Simulation summary

- strontium phosphide (I-42d): r2SCAN+rVV10 total magnetic moment per formula unit 0.00 μB
- PtSiS (Pbca): r2SCAN+rVV10 total magnetic moment 0.00 μB per formula unit
- Rb5Hg3F12 (P-62m): r2SCAN total magnetic moment 1.0 μB per formula unit
- K2NaAs2 (C2/c): r2SCAN+rVV10 total spin moment 1.0 μB per formula unit
- Sc2SnN (P-3m1): r2SCAN magnetic moment per formula unit 0.00 μB
- TiMn2Pt3 (Cmmm): r2SCAN total spin moment 1.30 μB/formula unit
- Er2Cu9Ti12O36 (P-3): r2SCAN+U (remark: 4f moments left out) magnetic moment 0.00 μB/formula unit
- Y2P4O13 (C2/c): r2SCAN+rVV10 magnetic moment 0.00 μB per formula unit
- Cu4CoSi2S7 (C2): HSE06 (remark: not the ground state) magnetic moment 3.00 μB/formula unit
- IrCo (R-3m): PBEsol (remark: not the ground state; doubtful) net magnetic moment 1.42 μB per formula unit
- copper ferrite (P4122): r2SCAN+U net magnetic moment 1.00 μB per formula unit
- ZnGaTiN3 (P21): r2SCAN net magnetic moment 0.00 μB per formula unit
- LuScS3 (R3c): r2SCAN+rVV10 magnetic moment 0.00 μB/formula unit
- LaCoNb2O7Br (P4/mmm): HSEsol (remark: another spin order may be lower) total magnetic moment 3.0 μB per formula unit
- Co5ZnAl2B2 (P4/mbm): r2SCAN magnetic moment per formula unit 0.00 μB
- PtPdNi3 (Imm2): HSE06 (remark: another spin order may be lower) net moment per formula unit 3.37 μB